{"compound": "Mg2Zr7O16", "space_group": "P-1", "system": "(-1 1 3) facet", "method": "r2SCAN", "surface energy [J/m2]": 1.08}
{"compound": "Bi3InSe6", "space_group": "R3m", "system": "(10-17) surface", "method": "r²SCAN+rVV10", "surface energy [J/m2]": 0.48}
{"compound": "Mg2SnSe4", "space_group": "Pnma", "system": "(010) surface, ending in half a plane of MgSe2 over MgSnSe2", "method": "r²SCAN+rVV10", "surface energy [J/m2]": 0.69}
{"compound": "LaHfSbO6", "space_group": "P312", "system": "(11-22) facet", "method": "r2SCAN", "surface energy [J/m2]": 1.13}